Calculated properties

Compound, Symmetry, Theory, Remark, Total spin moment [μB per formula unit]
TiNb2, I4/mmm, PBE, -, 0.00
MgZn4Te5, I-4, r2SCAN+rVV10, -, 0.00
AgScSe2, P-3m1, r2SCAN+rVV10, -, 0.00
Lu2NiO5, C2/c, r2SCAN+U, -, 0.00
CuCr2S4, Fd-3m, LDA, -, 5.00
Ta3WS8, P63/mmc, r2SCAN, -, 0.00
Na2RhCdIn, R3m, r2SCAN+rVV10, -, 0.00
BaPdBi2, Cmcm, r2SCAN+rVV10, -, 0.00
IrNi6Cu5, Immm, optPBE-vdW, another spin order may be lower, 1.14
Na3CrO4, I-42m, r2SCAN, -, 1.00
AgCd2GaS4, Pmn21, r2SCAN, -, 0.00
TiPt2, I4/mmm, r2SCAN, -, 0.00
Sr2IrRuFe2Sn4, C222, HSE06, another spin order may be lower, 6.69
Ba2AcNbO6, P21, r2SCAN, -, 0.00
Zr3Cr4Ge4, I4/mmm, PBEsol, -, 0.00
CaB2O4(IV), -, r2SCAN, -, 0.00
CrVO3, R3c, PBE, -, 5.0
ScIn3Ti2Se10, C2/m, r2SCAN+rVV10, -, 0.00
ZrMnP, Pnma, r2SCAN, -, 2.10
HfTaMoTl, I4/mmm, PBEsol, -, 0.00
Ti4Nb2C3I6, C2/m, r2SCAN+D4, -, 1.15
MnCu5, Amm2, r2SCAN, not the ground state, 4.19
KTiH3, Pm-3m, PBE, not the ground state, 0.00
TiCl3, R-3c, PBE, -, 1.0